{"formula": "TiP-type hafnium phosphide", "xc": "r2SCAN", "unscreened plasma frequency ωp from the r²SCAN functional [eV]": 3.34, "r2SCAN resistivity of a square wire of width 8 nm at 300 K [uOhm cm]": 45.4, "phonon contribution to the resistivity at 77 K (Ziman formula, r2SCAN meta-GGA) [uOhm cm]": 4.36, "temperature coefficient of the phonon-limited resistivity at 300 K in r2SCAN [% per K]": 0.37, "Drude mean free time of electrons at 300 K from the r2SCAN functional [fs]": 15.6, "resistivity anisotropy ρ_max/ρ_min (r2SCAN)": 1.74}
{"formula": "NiAs-type titanium monoantimonide", "xc": "r2SCAN", "unscreened plasma frequency ωp from the r²SCAN functional [eV]": 2.92, "r2SCAN resistivity of a square wire of width 8 nm at 300 K [uOhm cm]": 24.9, "phonon contribution to the resistivity at 77 K (Ziman formula, r2SCAN meta-GGA) [uOhm cm]": 5.31, "temperature coefficient of the phonon-limited resistivity at 300 K in r2SCAN [% per K]": 0.37, "Drude mean free time of electrons at 300 K from the r2SCAN functional [fs]": 16.0, "resistivity anisotropy ρ_max/ρ_min": 4.09}